First-principles data

| Compound | Space group | System | Theory | Remark | Result |
|---|---|---|---|---|---|
| Mg8IrIn2 | #71 | - | r2SCAN | - | mean Bader charge (Mg) 1.44 e; mean Bader charge (Ir) -5.53 e; mean Bader charge (In) -2.99 e |
| Y4CuBi | #11 | - | r2SCAN | - | quadrupole coupling size (Bi) 226 MHz; highest NQR line (Bi) 37.5 MHz |
| Ca2CoZrO6 | #14 | - | r2SCAN+U and PBEsol+U | - | highest polar longitudinal frequency 703 cm-1 |
| Bi2Si2O7 | C2/m | at 12 GPa | r2SCAN | - | lattice constant a 6.955 Å; lattice constant b 7.994 Å; lattice constant c 4.765 Å; density 7.408 g/cm³; mean distance to the nearest neighbour 1.727 Å; shortest distance from O to its first shell of neighbours 1.606 Å |
| InHf4N4 | #87 | - | PET-OMat-S (machine-learned potential) | - | energy of formation -1.3 eV/atom |
| InCl4 | #12 | - | r2SCAN+rVV10 | - | mean Bader charge (In) 1.74 e; mean Bader charge (Cl) -0.44 e |
| Na2NiCl2F2 | #12 | - | r2SCAN+U | - | electrons per atom (filled shells, Ni 3d) 8.2; band centre from the valence band top (filled shells, Ni 3d) -2.44 eV; electrons per atom (filled shells, Cl 3p) 5.7; band centre from the valence band top (filled shells, Cl 3p) -1.62 eV; electrons per atom (filled shells, F 2p) 5.8; band centre from the valence band top (filled shells, F 2p) -2.51 eV |
| CaTaAs2 | R-3m | - | r2SCAN | - | net moment 0.0 μB/atom |
| Ba5CaAu3 | #10 | - | r2SCAN | - | states at the Fermi level per eV per atom of its element (Ba 5d) 0.85; states at the Fermi level per eV per atom of its element (Ca 3d) 0.33; states at the Fermi level per eV per atom of its element (Au 5d) 0.023 |
| Cd2ZnO3 | Imm2 | - | r2SCAN | - | mean phonon frequency (Cd) 119 cm-1; mean phonon frequency (Zn) 177 cm-1; mean phonon frequency (O) 408 cm-1 |
| AsSe2S3F | #1 | - | r2SCAN+D3(BJ) | doubtful | mean electron mass 0.73 m_e |
| ordered InAs0.25P0.75 | #38 | S substitutional on P (S_{P}), Wyck. 4d, x/a = 0, y/b = 0.25, z/c = 0.62 | DD-RSH-CAM | - | transition level above valence band (+1/0) 1.14 eV; transition level below conduction band (+1/0) 0.00 eV |